compound, space group, theory, result
Pd2CoSc5, "Pbam, #55", r2SCAN, avg. Bader vol. (Sc) 12.5 Å3; avg. Bader vol. (Co) 27.5 Å3; avg. Bader vol. (Pd) 30.2 Å3
Cr2MnAl, Immm, r2SCAN, avg. Bader vol. (Cr) 14.0 Å3; avg. Bader vol. (Mn) 14.9 Å3; avg. Bader vol. (Al) 12.8 Å3
IrMnYGe2, "I-4m2, #119", r2SCAN, avg. Bader vol. (Y) 15.4 Å3; avg. Bader vol. (Mn) 12.1 Å3; avg. Bader vol. (Ir) 22.8 Å3; avg. Bader vol. (Ge) 18.6 Å3
TiVS4, C2/m, r2SCAN+rVV10, avg. Bader vol. (Ti) 8.5 Å3; avg. Bader vol. (V) 8.8 Å3; avg. Bader vol. (S) 23.3 Å3
Pd3ZrSc2, "P4/mmm, #123", r2SCAN, avg. Bader vol. (Sc) 10.7 Å3; avg. Bader vol. (Zr) 15.4 Å3; avg. Bader vol. (Pd) 23.9 Å3
SnCu4P10, "R3m, #160", r2SCAN, avg. Bader vol. (Cu) 15.2 Å3; avg. Bader vol. (Sn) 23.5 Å3; avg. Bader vol. (P) 18.7 Å3
ZnGa2Te4, I-42m, r2SCAN+rVV10, avg. Bader vol. (Zn) 17.0 Å3; avg. Bader vol. (Ga) 18.1 Å3; avg. Bader vol. (Te) 39.1 Å3
Cu2Zr3, "I4/mmm, #139", r2SCAN, avg. Bader vol. (Zr) 19.8 Å3; avg. Bader vol. (Cu) 16.4 Å3
Ni3S4, C2/m, r2SCAN, avg. Bader vol. (Ni) 9.5 Å3; avg. Bader vol. (S) 18.6 Å3
In2MgY3, "Cmmm, #65", r2SCAN, avg. Bader vol. (Y) 19.8 Å3; avg. Bader vol. (Mg) 21.2 Å3; avg. Bader vol. (In) 39.8 Å3
AlGaSr2S5, "Cmc21, #36", r2SCAN, avg. Bader vol. (Sr) 18.4 Å3; avg. Bader vol. (Ga) 12.0 Å3; avg. Bader vol. (Al) 5.5 Å3; avg. Bader vol. (S) 29.1 Å3
Ag2CeS3, "Cmmm, #65", r2SCAN, avg. Bader vol. (Ag) 20.5 Å3; avg. Bader vol. (Ce) 18.6 Å3; avg. Bader vol. (S) 26.1 Å3